Computed values

Task: estimate the DFT (PBEsol) result for Mg2YIn3 (Cmmm).
Answer: cell length a 4.523 Å, cell length b 13.81 Å, unit-cell edge length c 4.411 Å, calculated density 5.807 g/cm^3 and average nearest-neighbor distance 3.123 Å

Q: What does HSE06 hybrid DFT give for orthorhombic O₄SbSc (#65)?
A: The calculated minimum direct band gap is 3.50 eV.

Q: What does HSE06 hybrid DFT give for Rb2MnSnO4 (I-4)?
A: The calculated minimum direct band gap is 2.29 eV and the calculated Eg (with SOC) is 2.29 eV.

Q: What does r2SCAN meta-GGA give for TiO(SO4) (C2/c)?
A: The bulk modulus B0 is 72 GPa.

Q: What does r2SCAN meta-GGA give for trigonal Ba₃HfO₉Sn₂ (#164)?
A: The electron mass m* in the basal (ab) plane is 0.30 m_e and the electron effective mass along c is 0.39 m_e.

Task: estimate the HSE06 hybrid DFT result for tetragonal MoNiTa₂ (#123) (remark: doubtful: differences from other cells or methods may come from unequal k-meshes, smearings or other settings).
Answer: lowest Γ-point phonon frequency excluding acoustic modes (imaginary reported as negative) 93.07 cm^-1

Task: estimate the DFT (PBEsol) result for monoclinic Co₂In (#12).
Answer: average Co-site bond length (12 nearest neighbors) 2.639 Å

Task: estimate the r2SCAN+rVV10 result for triclinic La₂O₁₃Te₅ (#2).
Answer: electron effective mass at 24° from [101̄] 1.3 m_e, electron effective mass at 4° from [101] 2.0 m_e and electron effective mass at 4° from the normal to the ac plane 4.9 m_e

Task: estimate the r2SCAN meta-GGA result for orthorhombic Ga₂NbTi (#38).
Answer: principal EFG component Vzz at the Ti site 0.79 ×10²¹ V/m², EFG asymmetry parameter η at the Ti site 0.53, magnitude of the Ti quadrupole coupling constant 4.70 MHz, highest pure quadrupole resonance frequency of titanium 0.978 MHz, principal EFG component Vzz at the Nb site 2.34 ×10²¹ V/m² and EFG asymmetry parameter η at the Nb site 0.21

Q: What does r2SCAN with HSE06 band edges give for a vacancy on the O sublattice in xenotime yttrium orthophosphate (remark: further charges may be stable)?
A: The zero-phonon line (ZPL) for electron capture at q = +2 is 4.83 eV, the Franck–Condon shift for electron capture at charge +2 is 3.04 eV, the mean energy of the phonons coupled to electron capture by a center of charge +2 is 27 meV, the Huang–Rhys factor (lower bound) for electron capture in the +2 charge state is 111.7, the classical barrier height Eb for radiationless electron capture at defect charge +2 is 0.26 eV and the emission peak energy for radiative electron capture in charge state +2 is 1.79 eV.

Q: What does HSE06 hybrid DFT give for the (100) face of jeppeite (potassium hexatitanate) (#12) (terminated by half a layer of O over K, from the bulk band edges)?
A: The E_vac − E_CBM is 2.44 eV.

Task: estimate the r2SCAN meta-GGA result for tetragonal AsSTh (#129).
Answer: unscreened Drude plasma energy 5.31 eV, unscreened plasma energy (minimum over polarisation directions) 1.48 eV, lowest plasmon energy 17.69 eV, solar absorptance αs (opaque) 50 %, fraction of daylight transmitted by a 10-nm-thick film 61 % and energy width ΔE of the hyperbolic window 1.06 eV

Task: estimate the HSE06 with spin–orbit coupling result for holes in rhombohedral Sb2Se3 (R-3m).
Answer: thermoelectric power at 900 K and a carrier density of 1e+19 cm⁻³ 245 uV/K, thermoelectric power at 900 K and a carrier density of 1e+20 cm⁻³ 236 uV/K and thermoelectric power at 900 K and a carrier density of 1e+21 cm⁻³ 98 uV/K

Q: What does r2SCAN+rVV10 with HSE06 band edges give for the GeSb₂Te₄(0001)/BaO₂(001) interface?
A: The Ev(film) - Ev(substrate) is 0.94 eV.

Task: estimate the r2SCAN with HSE06 band edges result for Sn on Si(001).
Answer: electron Schottky barrier 0.66 eV and hole Schottky barrier 0.46 eV
Experiment gives Sn on Si a Schottky barrier for electrons of 0.58 eV (100 to 200 K, n-type, polycrystalline contact, (111) and (100) faces, C-V).

Task: estimate the r2SCAN meta-GGA result for monoclinic Ni₂Sc₅ (#15).
Answer: C44 29.2 GPa, C55 23.2 GPa, C66 15.8 GPa, C15 5.5 GPa, C25 -0.4 GPa and C35 0.0 GPa

Task: estimate the r2SCAN meta-GGA result for orthorhombic LiO₃Pa (#62).
Answer: cell volume per atom 10.9 Å^3/atom

Task: estimate the r2SCAN meta-GGA result for tetragonal BaMgPt₂Zn (#119).
Answer: unscreened Drude plasma energy 3.95 eV, unscreened plasma energy (minimum over polarisation directions) 3.90 eV, solar absorptance αs (opaque) 43 %, fraction of daylight transmitted by a 10-nm-thick film 34 % and energy width ΔE of the hyperbolic window 0.00 eV

Task: estimate the r2SCAN meta-GGA result for orthorhombic Al₆Cu₆Ti (#71).
Answer: cell volume per atom 13.5 Å^3/atom

Task: estimate the r2SCAN+rVV10 result for monoclinic CaCl₆PbRb₂ (#14).
Answer: calculated band gap 4.83 eV

Task: estimate the r2SCAN+rVV10 result for monoclinic BrIRh₂Te₂ (#8).
Answer: calculated Eg (monolayer) 1.29 eV, calculated monolayer direct band gap 1.34 eV and calculated monolayer bandgap with SOC 1.13 eV

Q: What does r2SCAN meta-GGA give for rhombohedral Ir₂La₆NRh (#146)?
A: The shortest La–N distance is 2.58 Å, the shortest La–Ir distance is 2.88 Å and the shortest La–Rh distance is 2.88 Å.

Q: What does r2SCAN+rVV10 give for C2/c V2Se9(110) on F-43m AlAs(110)?
A: The work of separation is 0.528 J/m², the shortest interatomic distance across the interface is 2.39 Å and the interface dipole potential step ΔV is -0.212 eV.

Q: What does r2SCAN+U give for triclinic Co₂CrO₂₄P₆V₃ (#1)?
A: The cell volume per atom is 11.9 Å^3/atom.

Q: What does r2SCAN+U give for monoclinic Ba₂MnNbO₆ (#15)?
A: The K/μ is 1.68, the longitudinal acoustic velocity is 6.32 km/s, the vt is 3.64 km/s, the mean sound velocity vm is 4.05 km/s, the Debye characteristic temperature is 507 K and the minimum lattice thermal conductivity is 1.3 W m-1 K-1.

Task: estimate the DFT (PBEsol) result for a neutral Ta vacancy (8-fold site) in Ta2Ru3IrAl2 (P4mm) (32-atom cell).
Answer: density of states N(E) averaged over approximately EF ± 0.4 eV 0.472 states/eV per atom

Q: What does HSE06 hybrid DFT give for the (011) orthorhombic Ba₃OSi surface (#74) (terminated by half a layer of Ba over O, from the bulk band edges)?
A: The surface ionisation energy is 2.05 eV.

Task: estimate the r2SCAN meta-GGA result for orthorhombic Ge₃La₂Zn₅ (#72).
Answer: plasma frequency 2.93 eV, root mean square (RMS) electron velocity on the Fermi surface 5.09 ×10⁵ m/s, product of resistivity and mean free path 31.7 ×10⁻¹⁶ Ω m², ħω_p,min 2.33 eV, max. plasma freq. 3.61 eV and ρ × λ (best axis) 22.7 ×10⁻¹⁶ Ω m²

Q: What does TM give for NbSn2Se6 (C2/m) (at 1.5 GPa)?
A: The density of states N(E) averaged over approximately EF ± 0.2 eV is 0.230 states/eV per atom.

Q: What does r2SCAN meta-GGA give for orthorhombic AlInN₂ (#33)?
A: The bulk modulus B0 is 174 GPa.

Task: estimate the r2SCAN+U result for triclinic Cr₂Mn₃O₂₄P₆Sb (#1).
Answer: n(Mn 3d) per atom summed over filled states 5.1, occupied Mn 3d band centre relative to the VBM -2.72 eV, n(Cr 3d) per atom summed over filled states 4.0, occupied Cr 3d band centre relative to the VBM -4.05 eV, n(Sb 5s) per atom summed over filled states 0.7 and occupied Sb 5s band centre relative to the VBM -11.87 eV

Q: What does r2SCAN meta-GGA give for cubic RbBH4 (F-43m)?
A: The ΔE(VB1–VB2) is 0.00 eV.